Calculated properties

Within AM05, Tl3AsS4 fangite is found to have a cell volume (Z = 4) of 907.2 Å³.

BaSc2ZrO6 (space group P21/c) was studied in MACE-MPA-0 (machine-learned potential), where its cell volume (Z = 2) equals 316.1 Å³.

Pd7B3 (space group P63mc) was studied in DFT (r2SCAN), where its cell volume equals 246.6 Å³ and its number of atoms in the cell equals 20.

SiC (space group P63/mmc) was studied in DFT (r2SCAN), where its cell volume (4 atoms) equals 33.24 Å³ and its volume per atom equals 8.309 Å³.

Li2TaNbO6 (space group R-3) was studied in PET-OMAD-S (machine-learned potential), where its cell volume (hexagonal axes, 30 atoms) equals 317.1 Å³.

NiPdCu4Zn6 (space group I4/mmm) was studied in hybrid DFT (HSE06), where its cell volume equals 313.9 Å³, its number of formula units Z equals 2 and its volume per atom equals 13.08 Å³.

LiFe3O6 (space group R3) was studied in DFT (r2SCAN), where its cell volume (hexagonal axes) equals 285.0 Å³ and its number of formula units Z equals 3.

Within DFT (r2SCAN), ScTi2N2 (space group C2/m) is found to have a cell volume of 242.8 Å³ and a number of formula units Z of 4.

Within r2SCAN+rVV10, KVCl6 (space group F-43m) is found to have a cell volume of 864.3 Å³ and a number of atoms in the cell of 32.

Within DFT (r2SCAN), TmP (space group Fm-3m) is found to have a cell volume (Z = 4) of 173.4 Å³ and a volume per atom of 21.67 Å³.

HfZrSnSe6 (space group R3) was studied in rVV10, where its cell volume (hexagonal axes) equals 716.6 Å³ and its number of atoms in the cell equals 27.

Hf2MoPd (space group Fm-3m) was studied in DFT (LDA), where its cell volume equals 271.2 Å³, its number of formula units Z equals 4 and its volume per atom equals 16.95 Å³.

Within PET-OMAD-S+D3(BJ) (machine-learned potential), calcite-type NaNO3 is found to have a cell volume (hexagonal axes) of 361.6 Å³ and a number of formula units Z of 6.

Pd3Ga2AlI2 (space group I-4m2) was studied in PBE+D3(BJ), where its cell volume equals 325.4 Å³ and its number of atoms in the cell equals 16.

GaB2P2Sb (space group P3m1) was studied in DFT (PBEsol), where its cell volume equals 98.52 Å³ and its number of formula units Z equals 1.

W2CoNi2Si4 (space group P3m1) was studied in hybrid DFT (HSE06), where its cell volume (Z = 1) equals 123.9 Å³ and its volume per atom equals 13.77 Å³.

Within PET-MAD-S 1.6 (machine-learned potential), Zr3Pd5 (space group P4/mmm) is found to have a cell volume of 141.0 Å³ and a number of formula units Z of 1.

Within DFT (PBEsol), GaAl3P4 (space group Cc) is found to have a cell volume of 652.4 Å³ and a number of formula units Z of 4.

Within r2SCAN+rVV10, Ni2SbTe2 (space group P-3m1) is found to have a cell volume (5 atoms) of 107.7 Å³.

Au3Bi3Te5Se (space group Cm) was studied in DFT (PBEsol) (remark: doubtful: the cells may differ in a second way, such as a distortion that only some of them made, so their differences needn't come from the stated change), where its cell volume equals 707.6 Å³ and its number of atoms in the cell equals 24.

BeCd2SeTe2 (space group Imm2) was studied in OFR2, where its cell volume equals 334.5 Å³ and its number of formula units Z equals 2.

Sr3YSi4 (space group Cm) was studied in DFT (r2SCAN), where its cell volume equals 415.9 Å³ and its number of atoms in the cell equals 16.

Within MACE-MPA-0 (machine-learned potential), BaSrHfNbO6 (space group I-4m2) is found to have a cell volume (20 atoms) of 286.0 Å³.

Within DFT (r2SCAN), NaMn3S6 (space group P-3m1) is found to have a cell volume (10 atoms) of 186.6 Å³.

Within MACE-MPA-0+D3(BJ) (machine-learned potential), Cu2TlGaSe4 (space group I-42m) is found to have a cell volume of 376.0 Å³, a number of atoms in the cell of 16 and a volume per atom of 23.50 Å³.

Ba2LaRuO6 (space group P-1) was studied in hybrid DFT (HSE06), where its cell volume equals 155.1 Å³, its number of atoms in the cell equals 10 and its volume per atom equals 15.51 Å³.

Within DFT (r2SCAN), Na2NiPd2 (space group C2/m) (remark: doubtful) is found to have a cell volume of 194.6 Å³ and a number of formula units Z of 2.

Within r2SCAN+rVV10, KCa3GaAl2Ge3O14 (space group P1) is found to have a cell volume of 321.8 Å³ and a number of formula units Z of 1.

K3AuO (space group Pm-3m) was studied in DFT (r2SCAN), where its cell volume equals 142.5 Å³ and its number of formula units Z equals 1.

Within DFT (r2SCAN), Li2MgPd3In2 (space group Pm) is found to have a cell volume of 130.8 Å³ and a number of atoms in the cell of 8.

Ca5(BO3)3F (space group Cm) was studied in DFT (r2SCAN), where its cell volume (Z = 2) equals 452.2 Å³.

Ti2Ta2NbC5 (space group R3m) was studied in DFT (r2SCAN), where its cell volume (hexagonal axes) equals 323.4 Å³, its number of atoms in the cell equals 30 and its volume per atom equals 10.78 Å³.